{"compound": "La2ZnO2", "space_group": "I4/mmm", "method": "r2SCAN", "300 K resistivity of 8-nm-wide square nanowires calculated with the r²SCAN functional [micro-ohm cm]": 55.6}